According to r2SCAN, CsCaVO₄ (space group P2₁/m, no. 11) has a unit-cell volume (Z = 2) of 262.2 Å³ and a volume per atom of 18.73 Å³.
At the HSE06 level, Ba₃SrHf₂Se₈ (space group Pm, no. 6) shows a unit-cell volume (14 atoms) of 465.2 Å³ and a volume per atom of 33.23 Å³.
At the LDA level, CdHg₄Se₂Te₃ (space group I-4m2, no. 119) shows a unit-cell volume of 606.5 Å³ and a number of formula units Z of 2.
According to HSE06, PbMg₂S₂Se (space group Cmc2₁, no. 36) has a unit-cell volume of 649.0 Å³ and a number of formula units Z of 4.
According to r2SCAN, MnTh₂N₃ (space group Immm, no. 71) has a unit-cell volume of 173.2 Å³ and a number of formula units Z of 2.
According to r2SCAN, SrIr₄SnP₂ (space group P4/mmm, no. 123) has a unit-cell volume (8 atoms) of 147.9 Å³.
According to PBEsol, TiScBr₆ (space group R-3, no. 148) has a unit-cell volume (hexagonal axes, 24 atoms) of 644.6 Å³.
At the r²SCAN+rVV10 level, Rb3Mo2Cl9 (space group P63/mmc) shows a unit-cell volume of 740.0 Å³ and a number of formula units Z of 2.
At the PBE+U level, Eu₂IrRhGe₂ (space group Pmc2₁, no. 26) shows a unit-cell volume (Z = 2) of 246.8 Å³ and a volume per atom of 20.57 Å³.
At the r²SCAN+rVV10 level, CsRaPSe₄ (space group P2₁/m, no. 11) shows a unit-cell volume (Z = 2) of 472.4 Å³.
According to r²SCAN+rVV10, AlNbIrTe₅ (space group C2/m, no. 12) has a unit-cell volume (32 atoms) of 904.6 Å³ and a volume per atom of 28.27 Å³.
According to HSE06, rock-salt HoN has a unit-cell volume (8 atoms) of 114.0 Å³.
At the SevenNet-0 (machine-learned potential) level, Ba₃Zr₂O₇ (space group I4/mmm, no. 139) shows a unit-cell volume (Z = 2) of 399.9 Å³.
According to r²SCAN+rVV10, Sc4FeGa3 (space group P4/mmm) has a unit-cell volume of 139.9 Å³, a number of atoms in the cell of 8 and a volume per atom of 17.49 Å³.
At the vdW-DF-cx level, NiAs-type ZrTe (space group P63/mmc) shows a unit-cell volume (Z = 2) of 95.48 Å³.
According to PBEsol, MgScTiCSn (space group Pmmm, no. 47) has a unit-cell volume (5 atoms) of 82.36 Å³ and a volume per atom of 16.47 Å³.